First-principles data

r2SCAN+rVV10 with HSE06 band edges predicts that V_Sb in InAl4Sb5 (Imm2) (2b (0, 0.5, 0.22)) (remark: further charges may be stable) has an emission width at 300 K (electron capture at charge +1) of 0.27 eV.

r2SCAN+rVV10 with HSE06 band edges predicts that O_P in WZ InP has an emission width at 300 K (hole capture at charge 0) of 0.21 eV.

hybrid DFT (HSE06) gives Al_Sn in TiSn3O8 (Immm) (2b (0, 0.5, 0.5)) an emission width at 300 K (electron capture at charge 0) of 0.74 eV.

r2SCAN with HSE06 band edges predicts that N_O in cotunnite HfO2 (Wyckoff site 4c, atomic coordinates 0.48, 0.25, 0.84) (remark: further charges may be stable) has an emission width at 300 K (electron capture at charge 0) of 0.69 eV.

r2SCAN with HSE06 band edges predicts that O_F in Li2B6O9F2 (Cc) (position 4a, x/a = 0.27, y/b = 0.36, z/c = 0.15) has an emission width at 300 K (electron capture at charge 0) of 0.99 eV.

r2SCAN+rVV10 with HSE06 band edges predicts that K_Ba in Ba4SeS3 (Cmmm) (4g site at (0.24, 0, 0)) (remark: further charges may be stable) has an emission width at 300 K (electron capture at charge 0) of 0.38 eV.

r2SCAN with HSE06 band edges gives V_Ba in BaNdGaO4 (P212121) (remark: further charges may be stable) an emission width at 300 K (electron capture at charge -1) of 0.66 eV.

r2SCAN with HSE06 band edges predicts that F_O in monoclinic double perovskite Sr2InNbO6 (site multiplicity 4, Wyckoff letter e, coordinates 0.26 0.73 0.46) (remark: further charges may be stable) has an emission width at 300 K (hole capture at charge 0) of 0.68 eV.

hybrid DFT (HSE06) predicts that Mn_Mg in MgO has an emission width at 300 K (electron capture at charge +1) of 0.92 eV.

r2SCAN with HSE06 band edges gives N_O in Ca4NiO6 (R-3c) an emission width at 300 K (hole capture at charge -1) of 0.45 eV.

r2SCAN with HSE06 band edges predicts that Mn_Sc in zircon-type ScAsO4 (remark: further charges may be stable) has an emission width at 300 K (electron capture at charge 0) of 0.70 eV.

hybrid DFT (HSE06) predicts that Au on La's site in hexagonal La2O3 (P-3m1) has an emission width at 300 K (electron capture at charge +3) of 0.84 eV.

r2SCAN with HSE06 band edges predicts that substitutional Tb on the Cu site in sulvanite-type Cu$_{3}$TaS$_{4}$ has an emission width at 300 K (electron capture at charge +2) of 0.23 eV.

r2SCAN+rVV10 with HSE06 band edges gives N_O in dehydroxylated pyrophyllite (Al2Si4O11) (Wyckoff site 2i, x = 0.4, y = 0.18, z = 0.63) an emission width at 300 K (electron capture at charge 0) of 0.90 eV.

r2SCAN with HSE06 band edges predicts that Ho_i in M-type HoTaO4 has an emission width at 300 K (hole capture at charge +2) of 0.50 eV.

r2SCAN with HSE06 band edges gives Cl_O in Ag2Ti4O9 (C2/m) (Wyckoff site 4i, x = 0.48, y = 0, z = 0.14) an emission width at 300 K (hole capture at charge 0) of 0.52 eV.

r2SCAN with HSE06 band edges gives Ba_i in monoclinic Ba2TiO4 (remark: further charges may be stable) an emission width at 300 K (hole capture at charge +1) of 0.65 eV.

r2SCAN with HSE06 band edges gives V_Y in Y6TeO12 (R-3) (remark: further charges may be stable) an emission width at 300 K (electron capture at charge -2) of 0.71 eV.

r2SCAN+rVV10 with HSE06 band edges gives Zr on Dy's site in RbDyS2 (R-3m) (remark: further charges may be stable) an emission width at 300 K (hole capture at charge 0) of 0.36 eV.

r2SCAN+rVV10 with HSE06 band edges gives V_Te in MgZnTe2 (I-42d) (remark: further charges may be stable) an emission width at 300 K (electron capture at charge +2) of 0.50 eV.

r2SCAN with HSE06 band edges predicts that Mn on Cu's site in Ag3Cu3P2S8 (P1) (site 1a at 0.49 0.86 0.75) has an emission width at 300 K (hole capture at charge 0) of 0.36 eV.

r2SCAN with HSE06 band edges gives substitutional Mn on the Y site in scheelite-type YVO$_{4}$ an emission width at 300 K (electron capture at charge 0) of 0.66 eV.

r2SCAN with HSE06 band edges predicts that Ge_Mg in double perovskite La2MgGeO6 has an emission width at 300 K (hole capture at charge 0) of 0.74 eV.

r2SCAN with HSE06 band edges gives Ge on P's site in BaP10 (Cmc21) (site 4a at 0 0.41 0.22) an emission width at 300 K (electron capture at charge 0) of 0.32 eV.

r2SCAN with HSE06 band edges predicts that N_Al in GaAlN2 (Pmc21) has an emission width at 300 K (hole capture at charge 0) of 0.49 eV.

r2SCAN with HSE06 band edges gives Sn_C in Si2(CN2)N2 (Aea2) (remark: further charges may be stable) an emission width at 300 K (electron capture at charge 0) of 0.77 eV.

r2SCAN with HSE06 band edges predicts that V_P in CaIn2P2 (P63/mmc) has an emission width at 300 K (electron capture at charge 0) of 0.30 eV.

r2SCAN with HSE06 band edges predicts that Ga on Ge's site in rutile GeO2 (P42/mnm) (remark: further charges may be stable) has an emission width at 300 K (electron capture at charge 0) of 0.66 eV.

r2SCAN with HSE06 band edges predicts that Cr_Zn in chalcopyrite ZnSiAs2 (I-42d) has an emission width at 300 K (hole capture at charge -1) of 0.19 eV.

r2SCAN with HSE06 band edges gives V_Na in NaCaSiO3(OH) (P21) (remark: further charges may be stable) an emission width at 300 K (electron capture at charge 0) of 1.03 eV.

r2SCAN with HSE06 band edges predicts that interstitial Sr in SrV2O6 (C2/m) (remark: further charges may be stable; The perfect crystal gains by a distortion that a defect or a carrier set off in another calculation, so it is probably unstable at 0 K, and these numbers are for the undistorted form) has an emission width at 300 K (hole capture at charge +1) of 0.64 eV.

r2SCAN+rVV10 with HSE06 band edges gives O vacancy in tetragonal BiOCl (P4/nmm) (remark: further charges may be stable) an emission width at 300 K (hole capture at charge 0) of 0.50 eV.